Computed values

Formula	Space group	Method	Remark	Result
La2Ge3N4	P-42_1m	r2SCAN	-	magnetic moment 0.00 μB per formula unit
Nb2BN	Cmcm	PBE	-	total magnetic moment 0.00 μB per formula unit
V2S	P4/nmm	r2SCAN	the magnetic order is undecided	magnetic moment 0.00 μB/formula unit
Er3Sm2Na3Cl18	Pm	r2SCAN+rVV10	4f moments left out	net magnetic moment 0.00 μB per formula unit
Nb2FeO3	P4/mmm	r2SCAN	-	net moment 0.00 μB/formula unit
InTi2	I4/mmm	r2SCAN	-	net magnetic moment 0.00 μB per formula unit
SrZnGaSi5As2	P-3m1	r2SCAN	-	total spin moment 0.00 μB per formula unit
Sr2SiP4	I-42d	r2SCAN	-	total magnetic moment per formula unit 0.00 μB